Computed values

Compound	Space group	Case	Theory	Remark	Result
K4BeAs2	R-3m	-	HSE	-	phonon thermal conductivity in the direction of highest conductivity at room temperature from HSE06 Boltzmann transport calculations 1.17 W m-1 K-1
SmPdP	P63/mmc	(10-10)-oriented surface, top layer half a plane of Sm, then PdP	r²SCAN	-	work function 2.30 eV
W3Ni2N	P4132	-	r²SCAN	-	shear modulus G 170 GPa; tensile modulus 435 GPa
Cd3HgSeTe3	R3m	-	r²SCAN	without LO-TO splitting	highest-frequency Γ mode without LO–TO splitting 166 1/cm